Calculations on the AlW2 (10-10) surface (space group P-3m1) with r²SCAN yield a work function of 4.60 eV.
Calculations on Ta3C2 (space group P-3m1) with r²SCAN yield an interband ε2 (3 eV) of 17 and an interband ε2 (5 eV) of 11.
With r²SCAN, we obtain for AlBa3N3 (space group P21/c) an elastic constant (C44) of 40.0 GPa, an elastic constant (C55) of 31.7 GPa, an elastic constant (C66) of 15.1 GPa, an elastic constant (C15) of 9.0 GPa, an elastic constant (C25) of 1.1 GPa and an elastic constant (C35) of 12.9 GPa.
Calculations on amorphous SiO2/largely crystalline HfO2 with a mixed oxide layer of 75% Mo and 25% Ti with r2SCAN with HSE06's opening (remark: a learned potential made the glass) yield a calculated slab gap of 3.240 eV.
With r2SCAN+U, we obtain for a random solid solution of Mn0.5Mo0.5O2 (space group P42/mnm) a formation energy of -1.98 eV per atom.
With r2SCAN with HSE06 band edges, we obtain for a missing In atom (VIn) in In7GeIrO8 (space group F-43m) (site 24g at 0.5 0.25 0.25, in the growth that favours it most) a formation energy with Fermi level in mid gap of 3.59 eV.
Calculations on a Pd substitutional on Co (PdCo) in inverse Heusler CoFe2Ge (1 in 8) with r²SCAN (remark: doubtful: it includes the strain energy of another functional's geometry) yield a substitution energy of -0.07 eV.
With r²SCAN, we obtain for Zn9Hf2Ca (space group R-3m) a resistivity times mean free path along worst axis of 19.0 ×10⁻¹⁶ Ω m² and a spin polarisation of current of -12 %.
With r²SCAN, we obtain for GaRbPH (space group P3m1) an isochoric specific heat at 298 K of 0.405 J/(g K).
Calculations on Sn9Eu5Li6 (space group Cmcm) with r²SCAN yield a states at the Fermi level of 0.34 per eV per atom.
With r2SCAN+rVV10, we obtain for ZnBaCl4 (space group Pbcn) a bulk modulus of 29 GPa.
With r²SCAN, we obtain for Al2GaPt9 (space group P4/mmm) a permittivity at 633 nm (ε1) of 15 and a permittivity at 633 nm (ε2) of 41.